DFT results

Q: What does r2SCAN+U give for GeV3O9 (Cc)?
A: The E_above_hull is 56 meV/atom and the ρ is 3.24 g/cm^3.